1. Zr2GaN (zirconium gallium nitride) [No. 166]: DFT (PBEsol) unit cell volume (hexagonal axes) 188.6 Å³, number of atoms in the cell 12
2. AlAs5Ga5P [No. 156]: DFT (PBE) unit-cell volume 281.3 Å³, number of formula units Z 1
3. VMoN2 (vanadium molybdenum nitride) [No. 164]: PET-OMat-S (machine-learned potential) volume of the unit cell (4 atoms) 37.57 Å³, volume per atom 9.393 Å³
4. Cd3Zn2Se5 (cadmium zinc selenide) [No. 44]: SG4 cell volume 514.4 Å³, number of atoms in the cell 20
5. intermetallic SrAgIn [No. 12]: PET-OMat-S (machine-learned potential) volume of the unit cell (12 atoms) 341.5 Å³, volume per atom 28.46 Å³
6. KLuO2 [P63/mmc]: r2SCAN meta-GGA cell volume V 121.6 Å³, number of atoms in the cell 8
7. kotoite-type B2Mg3O6: r²SCAN+rVV10 volume of the unit cell (22 atoms) 201.3 Å³
8. Mg4VS5 [I4/m]: r²SCAN+rVV10 conventional cell volume 343.4 Å³, number of formula units Z 2, volume per atom 17.17 Å³
9. cubic O3SrTi: SevenNet-0+D3(BJ) (machine-learned potential) unit cell volume (5 atoms) 60.11 Å³
10. Li2Ag(CO3)2 [P-1]: r2SCAN meta-GGA volume of the conventional unit cell 118.6 Å³, number of atoms in the cell 11, volume per atom 10.78 Å³
11. RuLiO3 [Pmmm]: r2SCAN meta-GGA cell volume (5 atoms) 56.56 Å³
12. ZnAl3 [P-6m2]: DFT-LDA unit cell volume (Z = 1) 62.02 Å³